Crystal	Method	Remark	Result
MoSi2 (110)/monolayer WSi2N4 junction	r2SCAN+rVV10	-	unrelaxed work of separation 0.397 J/m²; spacing 3.48 Å; work function of the contact 4.161 eV; change of vacuum level on adding the sheet -0.491 eV
TaC (100)/monolayer α-In2Se3 (octahedral In down) junction	r2SCAN+rVV10	the sheet didn't stay whole	unrelaxed work of separation 1.40 J/m²; spacing 2.78 Å; work function of the contact 3.64 eV
monolayer WSi2N4 on Ti2CCl2	r2SCAN+rVV10	-	unrelaxed work of separation 0.286 J/m²; spacing 3.29 Å; work function of the contact 4.87 eV; change of vacuum level on adding the sheet -0.0168 eV
monolayer Bi2Te3 on HfTe2	r2SCAN+rVV10	-	unrelaxed work of separation 0.246 J/m²; spacing 3.60 Å; work function of the contact 4.793 eV; change of vacuum level on adding the sheet -0.031 eV
monolayer ZrS3 on Cu(110)	r2SCAN+rVV10	the sheet didn't stay whole	unrelaxed work of separation 2.238 J/m²; spacing 2.227 Å; work function of the contact 4.482 eV; change of vacuum level on adding the sheet 0.694 eV
Ti (10-10)/monolayer HfS2 junction	r2SCAN+rVV10	the sheet didn't stay whole	unrelaxed work of separation 3.116 J/m²; spacing 1.428 Å; work function of the contact 3.844 eV; change of vacuum level on adding the sheet 1.300 eV
monolayer antimonene on Pd(100)	r2SCAN+rVV10	-	unrelaxed work of separation 2.213 J/m²; spacing 2.132 Å; work function of the contact 5.155 eV; change of vacuum level on adding the sheet -0.615 eV
monolayer SnS on Sb(01-12)	r2SCAN+rVV10	-	unrelaxed work of separation 0.424 J/m²; work function of the contact 4.229 eV; change of vacuum level on adding the sheet -0.138 eV
Ti (0001)/monolayer SnSe2 junction	r2SCAN+rVV10	the sheet didn't stay whole	unrelaxed work of separation 6.878 J/m²; spacing 1.85 Å; work function of the contact 4.651 eV; change of vacuum level on adding the sheet 1.088 eV
HfN (100)/monolayer SnO junction	r2SCAN+rVV10	-	unrelaxed work of separation 1.095 J/m²; spacing 2.969 Å; work function of the contact 2.254 eV; change of vacuum level on adding the sheet 1.296 eV
W (110)/monolayer TiS3 junction	r2SCAN+rVV10	the sheet didn't stay whole	unrelaxed work of separation 5.802 J/m²; spacing 1.873 Å; work function of the contact 4.976 eV; change of vacuum level on adding the sheet -0.148 eV
Pt3Sn (111)/monolayer α-In2Se3 (tetrahedral In down) junction	r2SCAN+rVV10	-	unrelaxed work of separation 0.496 J/m²; spacing 2.978 Å; work function of the contact 5.142 eV; change of vacuum level on adding the sheet 0.948 eV
Pd (110)/monolayer MoSSe (Se side down) junction	r2SCAN+rVV10	-	unrelaxed work of separation 1.50 J/m²; spacing 2.29 Å; work function of the contact 4.82 eV
Os (0001)/monolayer α-In2Se3 (octahedral In down) junction	r2SCAN+rVV10	the sheet didn't stay whole	unrelaxed work of separation 2.36 J/m²; spacing 2.21 Å; work function of the contact 5.51 eV; change of vacuum level on adding the sheet -1.27 eV
monolayer PtS2 on Tl(10-10)	r2SCAN+rVV10	-	unrelaxed work of separation 0.565 J/m²; spacing 2.639 Å; work function of the contact 3.665 eV; change of vacuum level on adding the sheet 1.293 eV
W (110)/monolayer PdS2 junction	r2SCAN+rVV10	the sheet didn't stay whole	unrelaxed work of separation 4.314 J/m²; spacing 1.99 Å; work function of the contact 4.956 eV; change of vacuum level on adding the sheet 0.399 eV